silver thioaluminate (AgAlS₂) (R-3m) | PET-OMat-S (machine-learned potential) | energy of formation -0.73 eV/atom
Ga₅I₄Br (I4) | r2SCAN+rVV10 | energy of formation -0.30 eV/atom
PtNi₂Fe₄ (Cmmm) | DFT-r2SCAN | energy of formation -0.15 eV/atom
InIBr (C2) | r2SCAN+rVV10 | energy of formation -0.72 eV/atom
WC₂ (R-3m) | PET-OMAD-S (machine-learned potential) | energy of formation 0.87 eV/atom
Nb₄P₃N (Imm2) | r2SCAN+rVV10 | energy of formation -1.08 eV/atom
Ba3GdRe2O9 (P63/mmc) | DFT-r2SCAN | energy of formation -2.69 eV/atom
CsHBr₂ (I4/mcm) | r2SCAN+rVV10 | energy of formation -1.19 eV/atom